{"formula": "YBiS3", "sg": "P2_1/m, monoclinic", "xc": "HSE06+SOC", "undoped conductivity over relaxation time (900 K) [×10¹⁸ per Ω m s]": 9.1e-05}